Simulation summary

Within OFR2, Cs2NiH4 [I4/mmm, no. 139] (remark: doubtful: it includes the strain energy of another functional's geometry) is found to have a formation energy per atom of -0.23 eV/atom.
LaFeSiN [P4/nmm, no. 129] was studied in r²SCAN, where its average interband contribution to Im(ε) in the 800–2500 nm range equals 12.